DFT results

## CdAlBiTe in #160
B3LYP results
calculated least direct gap: 0.56 eV
density: 5.63 g/cm³
energy above competing phases: 1 meV/atom

## Ra2US4 in #55
r2SCAN+rVV10 results
energy above hull: 25 meV/atom
cohesive energy: 5.22 eV/atom
density: 6.24 g/cm³
formation energy with spin-orbit coupling: -2.126 eV/atom

## Rb2USnS4 in P2/m
hybrid DFT (HSE06) results
calculated band gap: 1.97 eV

## SrLa2PtO5 in #127
DFT (r2SCAN) results
remark: has imaginary modes
most imaginary phonon frequency: -113 cm-1
highest phonon frequency: 716 cm-1

## Be2Hg3Se2Te3 in #160
DFT-PBEsol results
volume: 27.2 Å³ per atom

## BaMnO3 in #187
DFT (r2SCAN) results
largest altermagnetic splitting: 0.05 eV
lead of the best altermagnetic order over the best other: 5.1 meV per magnetic atom

## rutile SnO2 in P42/mnm, N on O's site next to interstitial H
PBE0 results
remark: N_O–H_i(+5) may not be converged; the host may rearrange around N_O–H_i(+5)
transition level above valence band (+5/+2): 0.88 eV

## HgZnS2 in #31
DFT (r2SCAN) results
gap slope with pressure: 35.0 meV/GPa
calculated gap slope with log volume: -2.33 eV
calculated least direct gap slope with log volume: -2.33 eV
hydrostatic bulk modulus: 66.6 GPa